compound, space group, case, functional, result
Pb2Bi2Se2S3, P-3m1, -, HSE, calculated least direct gap 0.89 eV; calculated band gap with spin-orbit coupling 0.29 eV; calculated least direct gap with spin-orbit coupling 0.29 eV
CdPo, F-43m, -, r²SCAN+rVV10, interband ε2 (0.5 eV) 2.8; interband ε2 (0.75 eV) 2.7; interband ε2 (1 eV) 2.8; interband ε2 (1.25 eV) 3.0; interband ε2 (1.5 eV) 3.3; interband ε2 (2 eV) 5.3
Co3NbTi2, #38, -, r²SCAN, calculated band gap 0.00 eV
C6H6N4O2, #2, -1.5% biaxial strain in the (001) plane, HISS, calculated smallest direct gap 4.743 eV; hole mass (harmonic mean over directions) 4.734 m_e